Computed values

Compound  Space group  Functional  Result
Ba2SnTcO6  P4/mmm  r2SCAN  cell volume 136.4 Å³; number of formula units Z 1
Ge$_{2}$Mo$_{2}$O$_{7}$  No. 12  r2SCAN+U  unit cell volume 281.2 Å³; number of formula units Z 2; volume per atom 12.78 Å³
K$_{4}$Mo$_{2}$O$_{6}$S$_{2}$·3H$_{2}$O  No. 15  r2SCAN  conventional cell volume (92 atoms) 1504 Å³; volume per atom 16.35 Å³
Y4P3Bi  Pm-3m  PET-OMat-S (machine-learned potential)  unit-cell volume (8 atoms) 201.2 Å³